| Crystal | Space group | Theory | Unit-cell volume [Å³] | Number of formula units Z |
|---|---|---|---|---|
| Bi3AlO | Pm-3m | mBEEF | 117.3 | 1 |